{"compound": "AgAl6", "space_group": "R-3m", "method": "r2SCAN", "unit-cell volume (hexagonal axes) [Å³]": 338.1, "number of formula units Z": 3}
{"compound": "Eu3Cu2Se4", "space_group": "R-3m", "method": "r2SCAN", "unit-cell volume (hexagonal axes) [Å³]": 1304, "number of atoms in the cell": 54}
{"compound": "CoNiCuGa2", "space_group": "P3m1", "method": "PBEsol", "unit-cell volume (Z = 1) [Å³]": 64.74, "volume per atom [Å³]": 12.95}
{"compound": "YTaSi2", "space_group": "Pmc2_1", "method": "PBEsol", "unit-cell volume (Z = 2) [Å³]": 139.3}